DFT results

## orthorhombic barium aluminum silicide Ba2AlSi (Amm2)
r2SCAN results
abs. cross section per particle volume (small sphere in water, 400–700 nm): 15 μm²/μm³
abs. cross section per particle volume (small sphere in water, 700–1350 nm): 4.9 μm²/μm³

## NbMoN (P4/nmm)
HISS results
D(E) averaged from about 0.2 eV below to about 0.2 eV above E_F: 0.235 states/eV per atom

## Li6MgCl8 Suzuki phase
r2SCAN results
mean atomic volume: 18.1 Å^3/atom

## MnTa2O6 (P42/mnm)
HSE06 results
theoretical bandgap: 3.12 eV

## monoclinic lithium titanium vanadium oxide Li3TiV4O8 (C2/m)
r²SCAN+U results
energy above hull (E_hull): 8 meV/atom
density: 4.49 g/cc

## monoclinic sodium plutonium oxide Na4PuO4 (C2/m)
r2SCAN results
energy above hull (E_hull): 7 meV/atom
cohesion energy: 4.28 eV per atom
density: 4.87 g/cc
spin-orbit-corrected formation energy per atom: -2.191 eV per atom

## orthorhombic barium nickel zirconium sulfide BaNiZrS3 (Cmcm)
r2SCAN results
average atomic basin volume of barium from Bader analysis: 24.7 Å^3
average atomic basin volume of nickel from Bader analysis: 12.5 Å^3
average atomic basin volume of zirconium from Bader analysis: 12.8 Å^3
average atomic basin volume of sulfur from Bader analysis: 24.7 Å^3

## tetragonal hafnium iron platinum antimonide Hf2FePtSb2 (I-42d), temperature: 300 K
r2SCAN results
cubic anharmonicity of the forces at classical thermal amplitudes as a percentage of the harmonic term: 12
four-phonon scattering as a percentage of all scattering of heat-carrying phonons: 3
percentage contribution of tunneling to thermal conductivity: 2

## tetragonal Cu2HgSiSe4 (I-42m), ε_biax = -3% in the (001) plane
HSE06 results
lowest zone-centre optic mode frequency (negative when imaginary): 38.17 cm⁻¹

## La4Ta2O11 (P-1)
r2SCAN results
density: 7.354 g/cc
average nearest-neighbour interatomic distance: 2.105 angstrom
lattice parameter a: 6.548 angstrom
cell length b: 7.836 angstrom
c-axis lattice parameter: 10.15 angstrom
avg. 1NN shell distance (La site): 2.415 angstrom

## rhombohedral barium bismuth tin sulfide BaBi2SnS6 (R3)
r²SCAN and r²SCAN+rVV10 results
remark: signs depend on the cell's orientation
ionic contribution to the electro-optic coefficient r33: 9.14 pm/V
ionic contribution to the electro-optic coefficient r41: -5.02 pm/V
ionic contribution to the electro-optic coefficient r11: -4.57 pm/V
ionic contribution to the electro-optic coefficient r51: 1.63 pm/V
ionic contribution to the electro-optic coefficient r13: 0.25 pm/V
ionic contribution to the electro-optic coefficient r22: -1.82 pm/V

## monoclinic intermetallic Zr2CuGa3 (Cm)
r2SCAN results
density: 7.49 g/cc
energy relative to competing phases: -7 meV/atom
cohesion energy: 4.56 eV per atom
D(E_F): 0.33 per eV per atom

## Sn2GePb5 (Cmm2)
HSEsol+SOC results
D(E) averaged from about 0.2 eV below to about 0.2 eV above E_F: 0.127 states/eV per atom

## rhombohedral Y8CP3S4 (R-3m)
r2SCAN results
free-carrier plasma frequency: 4.27 eV
rms band velocity at the Fermi level: 7.18 ×10⁵ m/s
figure of merit ρ_0λ: 20.2 ×10⁻¹⁶ Ω m²
lowest free-carrier plasma energy: 4.01 eV
ħω_p (max): 4.40 eV
ρ_0λ along the best axis: 19.5 ×10⁻¹⁶ Ω m²

## tetragonal scandium nickel borocarbide (ScNi2B2C) (I4/mmm)
r2SCAN results
formation energy: -0.56 eV per atom

## orthorhombic scandium indium yttrium nitride Sc3In2YN6 (Amm2)
HSE06 results
density: 6.052 g/cc
average nearest-neighbour interatomic distance: 2.249 angstrom
lattice parameter a: 4.617 angstrom
cell length b: 4.619 angstrom
c-axis lattice parameter: 13.83 angstrom
mean distance between the yttrium site and the 6 closest atoms: 2.328 angstrom